Simulation summary

* ordered Ta0.5Nb0.5Mo (P2/m): MACE-MPA-0 (machine-learned potential) incompressibility 253 GPa
* LB4 (C2): DFT-r2SCAN incompressibility 54 GPa
* ordered Hf0.25Zr0.75N (P4/mmm): DFT-PBEsol incompressibility 273 GPa
* NaSbTe2 (R-3m): r2SCAN+rVV10 incompressibility 34 GPa
* InNdLi2 (Fm-3m): DFT-r2SCAN incompressibility 43 GPa
* Al5Ga4Yb3 (P4/mmm): DFT-r2SCAN incompressibility 72 GPa
* CuPt-type In0.5Ga0.5P: DFT-PBEsol incompressibility 73 GPa
* Nb4GdGe (Cmcm): DFT-r2SCAN incompressibility 128 GPa
* Eu3Au2Zn2Sb4 (P-3m1): r2SCAN+rVV10 incompressibility 56 GPa
* sulvanite-type copper tantalum sulfide: DFT-r2SCAN incompressibility 42 GPa
* VCrP (P4/nmm), no spin: DFT-PBE incompressibility 217 GPa
* hafnium silicon selenide (P4/nmm): DFT-PBEsol incompressibility 123 GPa
* Ir2AgNi (P4/mmm): DFT-PBEsol incompressibility 260 GPa
* Rh2ThB2 (Fddd): DFT-r2SCAN incompressibility 198 GPa
* scheelite zirconium orthogermanate: PET-OMAD-S (machine-learned potential) incompressibility 218 GPa; vs experimental value: bulk modulus 238 GPa
* Ni3Mg5Li2O10 (P-1): DFT-r2SCAN incompressibility 163 GPa
* ZrHf4C2N3 (Imm2): MACE-MPA-0 (machine-learned potential) incompressibility 273 GPa
* YSc2GaN4 (Cmmm): PET-OMAD-S+D3(BJ) (machine-learned potential) incompressibility 201 GPa
* ReW (Pm-3m): DFT-r2SCAN incompressibility 354 GPa
* LiF (Fm-3m), at 20 GPa: DFT-PBEsol incompressibility 153 GPa; vs experimental value: LiF (Fm-3m) at ambient pressure: bulk modulus 66.7 GPa (length change)
* ZrLa3Sb5 (P63/mcm): DFT-r2SCAN incompressibility 63 GPa
* BaB6 (Pm-3m): PET-OMAD-S (machine-learned potential) incompressibility 148 GPa
* AlBNP (P3m1), ε_[11-20] = -0.5%, uniaxial: DFT-PBEsol incompressibility 173 GPa
* AuScSi (P-62m): DFT-r2SCAN incompressibility 126 GPa